DFT results

With r²SCAN+U, we obtain for Cs$_{2}$FeO$_{4}$ (space group Pnma) a density of 4.36 g/cc and a decomposition energy ΔE$_{d}$ (compound minus competing phases) of 40 meV per atom.
With PBEsol, we obtain for Sc$_{10}$Ti$_{13}$N$_{27}$ (space group C2/m) a density of 4.46 g/cc, a decomposition energy ΔE$_{d}$ (compound minus competing phases) of 116 meV per atom and a density of states at the Fermi level of 0.14 per eV per atom.
Calculations on InHf$_{3}$N$_{2}$ (space group P6$_{3}$/mmc) with r²SCAN+rVV10 yield a density of 12.65 g/cc, a decomposition energy ΔE$_{d}$ (compound minus competing phases) of 26 meV per atom, an atomization energy per atom of 6.82 eV atom⁻¹ and a density of states at the Fermi level of 0.39 per eV per atom.
Calculations on amorphous SiZrON (35.6 at.% Si, 4.9 at.% Zr, 16.7 at.% O and 42.9 at.% N) with r²SCAN+rVV10 (remark: a learned potential made the glass) yield a density of 3.26 g/cc.
Calculations on kyawthuite (BiSbO$_{4}$) (space group C2/c) with r²SCAN yield a density of 8.29 g/cc, a decomposition energy ΔE$_{d}$ (compound minus competing phases) of -72 meV per atom and an atomization energy per atom of 4.18 eV atom⁻¹.
With PBEsol, we obtain for Ra4PdPt4Cd (space group C2/m) a density of 11.90 g/cc and a density of states at the Fermi level of 0.30 per eV per atom.
Calculations on TiGa4 (space group Im-3m) with PBEsol yield a density of 5.252 g/cc, a mean NN distance of 2.560 angstrom, an a of 5.912 angstrom and a mean Ti-site bond distance (CN = 8) of 2.560 angstrom.
With HSE06, we obtain for Na$_{2}$V$_{2}$Br$_{5}$Cl (space group Amm2) (remark: not the ground state; doubtful: two programs disagree under PBEsol) a density of 3.147 g/cc, an a of 6.430 angstrom, a unit-cell parameter b of 7.486 angstrom, a c lattice constant of 12.78 angstrom and a mean Na-site bond distance (CN = 12) of 3.744 angstrom.
Calculations on amorphous Sr50Si42Mg8 oxide with a learned potential yield a density of 3.643 g/cc, a number density n of 66.138 atoms/nm³ and an average cation coordination number of 5.514.
With r²SCAN, we obtain for Zr$_{2}$O (space group P4$_{2}$/mnm) (remark: elastically unstable) a density of 6.85 g/cc.
Calculations on Na$_{10}$Ni$_{7}$Al$_{12}$O$_{36}$ (space group C2/m) with r²SCAN yield a density of 3.92 g/cc, a decomposition energy ΔE$_{d}$ (compound minus competing phases) of 13 meV per atom and an atomization energy per atom of 5.20 eV atom⁻¹.
Calculations on CeRhPd$_{6}$ (space group P4/mmm) with r²SCAN yield a density of 11.39 g/cc, a decomposition energy ΔE$_{d}$ (compound minus competing phases) of 81 meV per atom, an atomization energy per atom of 4.64 eV atom⁻¹ and a density of states at the Fermi level of 0.97 per eV per atom.
Calculations on amorphous Fe-Co-P-W (14 at.% Co, 10 at.% P and 10 at.% W, balance Fe) with r²SCAN (remark: a learned potential made the glass) yield a density of 9.096 g/cc, an average atomic coordination of 12.545, a mean bond length ⟨d⟩ of 2.592 angstrom and a ΔE$_{form}$ of 0.061 eV atom⁻¹.
Calculations on CoPd$_{7}$Si$_{4}$ (space group P-6) with r²SCAN yield a density of 9.09 g/cc, a decomposition energy ΔE$_{d}$ (compound minus competing phases) of 55 meV per atom, an atomization energy per atom of 4.92 eV atom⁻¹ and a density of states at the Fermi level of 0.25 per eV per atom.
Calculations on amorphous lanthanum silicon titanium oxide (La$_{0.55}$Si$_{0.36}$Ti$_{0.09}$O$_{1.725}$) with a learned potential yield a density of 4.886 g/cc, a number density n of 67.719 atoms/nm³ and an average cation coordination number of 6.013.
Calculations on amorphous tantalum hafnium zirconium oxide (Ta$_{0.71}$Hf$_{0.17}$Zr$_{0.12}$O$_{2.355}$) with r²SCAN+rVV10 (remark: a learned potential made the glass) yield a density of 7.662 g/cc, a Young's modulus E of 101.884 GPa, an average cation coordination number of 5.843, a mean bond length ⟨d⟩ of 2.009 angstrom and a ΔE$_{form}$ of -3.201 eV atom⁻¹.